Simulation summary

compound	space group	functional	remark	result
Fe2CoMn	P4/mmm	GGA-PBEsol	-	volume of the unit cell (4 atoms) 43.30 Å³
wurtzite cadmium telluride	-	Stillinger-Weber (force field)	-	conventional cell volume 135.9 Å³; number of formula units Z 2
TiBaH4	R-3m, rhombohedral	PET-OMat-S (machine-learned potential)	-	unit cell volume (hexagonal axes, Z = 3) 217.5 Å³
Be2CdAs2	P-3m1	HSE	-	unit-cell volume 83.90 Å³; number of atoms in the cell 5
SnMgSe3	Fddd, orthorhombic	r2SCAN+rVV10	-	volume of the unit cell (Z = 16) 1991 Å³
CdLi2GeS4	Pmn21, orthorhombic	r2SCAN+rVV10	-	volume of the conventional unit cell 335.7 Å³; number of atoms in the cell 16; volume per atom 20.98 Å³
TiAsTe	C2/m	r²SCAN	-	unit-cell volume (12 atoms) 243.7 Å³
Se	C2/m	r²SCAN	-	unit cell volume 137.5 Å³; number of atoms in the cell 6; volume per atom 22.92 Å³
GaIn2Te2Se	P-3m1, trigonal	HSE	-	volume of the unit cell 160.4 Å³; number of atoms in the cell 6
ZrCaP2O8	C2/m, monoclinic	HSE	-	cell volume V 319.9 Å³; number of formula units Z 2; volume per atom 13.33 Å³
thortveitite (scandium disilicate)	C2/m, monoclinic	MACE-MPA-0+D3(BJ) (machine-learned potential)	-	unit-cell volume 256.5 Å³; number of atoms in the cell 22
PbK4I6	Pbam, orthorhombic	PET-OMat-S+D3(BJ) (machine-learned potential)	-	unit cell volume (22 atoms) 891.0 Å³
CoAgSe2	I-42d, tetragonal	GGA-PBEsol	-	cell volume V (Z = 4) 340.7 Å³; volume per atom 21.29 Å³
Al8P5As3	Pm, monoclinic	r²SCAN	-	volume of the conventional unit cell 342.2 Å³; number of formula units Z 1
Ba2Sr(AsO4)2	R-3m	r²SCAN	-	unit cell volume (hexagonal axes, Z = 3) 596.7 Å³; volume per atom 15.30 Å³
NaYRuH6	F-43m	r²SCAN	-	unit cell volume (36 atoms) 342.0 Å³; volume per atom 9.500 Å³
Al5Ga3N7As	P3m1, trigonal	GGA-PBEsol	-	unit cell volume 194.0 Å³; number of formula units Z 1
alpha-Ti3C2Al	-	DFT-LDA	-	volume of the conventional unit cell 145.0 Å³; number of formula units Z 2
AlCuZr2	P4/mmm, tetragonal	r²SCAN	-	unit cell volume (Z = 1) 72.18 Å³; volume per atom 18.05 Å³
wolframite-type indium niobate	-	GGA-PBEsol	-	unit cell volume 144.7 Å³; number of formula units Z 2; volume per atom 12.06 Å³
SbSeI	Pnma	GGA-PBE	-	unit cell volume 433.6 Å³; number of formula units Z 4
Ni6Pt2Fe6CoCr	Cm, monoclinic	GGA-PBEsol	doubtful	volume of the unit cell (32 atoms) 365.1 Å³
Sc2MoN4	Fddd	HSE	-	unit cell volume 713.3 Å³; number of atoms in the cell 56; volume per atom 12.74 Å³
Nb2TiC3	C2/m, monoclinic	GGA-PBEsol	-	cell volume (24 atoms) 255.8 Å³; volume per atom 10.66 Å³